{"formula": "rhombohedral Na7Bi2Nb5O21", "sg": "R-3", "xc": "r2SCAN", "unit cell volume (hexagonal axes, 210 atoms) [Å³]": 2776}
{"formula": "orthorhombic TlPb2Ta3O10", "sg": "Amm2", "xc": "r2SCAN", "unit cell volume (Z = 2) [Å³]": 481.3}
{"formula": "monoclinic TiAl5", "sg": "Cm", "xc": "GAM", "unit cell volume (12 atoms) [Å³]": 185.9, "volume per atom [Å³]": 15.49}
{"formula": "Ga2Al3N5", "sg": "I4/mmm", "xc": "HSE06", "unit cell volume [Å³]": 173.3, "number of atoms in the cell": 20}
{"formula": "monoclinic Li4H8O4I2BrCl", "sg": "Pm", "xc": "PBEsol", "unit cell volume [Å³]": 265.9, "number of formula units Z": 1}
{"formula": "Ni3Au", "sg": "Imm2", "xc": "EAM (force field)", "unit cell volume (8 atoms) [Å³]": 100.3}
{"formula": "orthorhombic YHfTiIr2", "sg": "F222", "xc": "r²SCAN+SOC", "unit cell volume [Å³]": 408.4, "number of atoms in the cell": 20}
{"formula": "MgTi2Se4", "sg": "C2/m", "xc": "r2SCAN", "unit cell volume (Z = 2) [Å³]": 295.7}
{"formula": "FeAs2", "sg": "Pnnm", "xc": "r2SCAN", "unit cell volume (6 atoms) [Å³]": 90.00}
{"formula": "Al7P6Sb", "sg": "R3m", "xc": "PBEsol", "unit cell volume (hexagonal axes, Z = 3) [Å³]": 905.3}
{"formula": "cubic Tl3ScF6", "sg": "Fm-3m", "xc": "PBE", "unit cell volume (40 atoms) [Å³]": 819.9}
{"formula": "orthorhombic Sc2Mg3Cu2", "sg": "Cmmm", "xc": "r2SCAN", "unit cell volume (14 atoms) [Å³]": 275.7, "volume per atom [Å³]": 19.69}
{"formula": "orthorhombic TlCuHfS3", "sg": "Cmcm", "xc": "r2SCAN", "unit cell volume (Z = 4) [Å³]": 515.0, "volume per atom [Å³]": 21.46}
{"formula": "trigonal CsPbSbBr6", "sg": "P312", "xc": "r²SCAN+rVV10", "unit cell volume [Å³]": 373.9, "number of atoms in the cell": 9, "volume per atom [Å³]": 41.55}
{"formula": "rhombohedral Cs2CaTa6Cl18", "sg": "R-3", "xc": "r2SCAN", "unit cell volume (hexagonal axes) [Å³]": 2036, "number of formula units Z": 3}
{"formula": "cubic SrCaSnZrO6", "sg": "F-43m", "xc": "PBEsol", "unit cell volume (Z = 4) [Å³]": 541.5}
{"formula": "NiAs-type TiS", "xc": "PET-OMat-S (machine-learned potential)", "unit cell volume [Å³]": 59.07, "number of formula units Z": 2}
{"formula": "monoclinic Bi5CuS8", "sg": "C2", "xc": "r2SCAN", "unit cell volume [Å³]": 693.3, "number of atoms in the cell": 28, "volume per atom [Å³]": 24.76}
{"formula": "6H-RbMgCl3", "xc": "r²SCAN+rVV10", "unit cell volume [Å³]": 750.6, "number of atoms in the cell": 30, "volume per atom [Å³]": 25.02}
{"formula": "MoWSi6C8", "sg": "Amm2", "xc": "GAM", "remark": "doubtful: the cells may be in different spin or electronic states, so their differences needn't come from the stated change", "unit cell volume [Å³]": 356.4, "number of formula units Z": 2, "volume per atom [Å³]": 11.14}
{"formula": "monoclinic Al2Si2TeSe", "sg": "P2/m", "xc": "rev-vdW-DF2", "unit cell volume [Å³]": 306.1, "number of formula units Z": 2}
{"formula": "orthorhombic ZnCd2HgSe4", "sg": "Pmm2", "xc": "PBEsol", "unit cell volume [Å³]": 213.7, "number of formula units Z": 1}
{"formula": "tetragonal Mg2Y2HgAu3", "sg": "I4mm", "xc": "r²SCAN+SOC", "unit cell volume [Å³]": 330.8, "number of atoms in the cell": 16}
{"formula": "orthorhombic ordered Ba0.5Ca0.5O2", "sg": "Cmmm", "xc": "PBEsol", "unit cell volume [Å³]": 170.5, "number of atoms in the cell": 12}
{"formula": "rhombohedral PbNbVO6", "sg": "R3", "xc": "PBE+U", "unit cell volume (hexagonal axes, 81 atoms) [Å³]": 1118, "volume per atom [Å³]": 13.80}
{"formula": "zincblende SiGe", "xc": "PBEsol", "unit cell volume [Å³]": 171.6, "number of formula units Z": 4, "volume per atom [Å³]": 21.45}
{"formula": "orthorhombic TaIrSi", "sg": "Pnma", "xc": "r2SCAN", "unit cell volume [Å³]": 176.0, "number of atoms in the cell": 12}
{"formula": "tetragonal CsLi2F3", "sg": "I4/mmm", "xc": "r2SCAN", "unit cell volume [Å³]": 160.0, "number of formula units Z": 2, "volume per atom [Å³]": 13.33}
{"formula": "tetragonal Mn2Co3", "sg": "I4/mmm", "xc": "r2SCAN", "unit cell volume [Å³]": 117.7, "number of formula units Z": 2}
{"formula": "orthorhombic Ba4BiSb", "sg": "Cmcm", "xc": "MACE-MPA-0 (machine-learned potential)", "unit cell volume [Å³]": 1071, "number of atoms in the cell": 24, "volume per atom [Å³]": 44.62}
{"formula": "monoclinic PdPt3Ge2Si2", "sg": "Pm", "xc": "PBE", "unit cell volume [Å³]": 128.8, "number of atoms in the cell": 8, "volume per atom [Å³]": 16.09}
{"formula": "Co3AgCu2", "sg": "Pm", "xc": "EAM (force field)", "unit cell volume [Å³]": 75.44, "number of formula units Z": 1}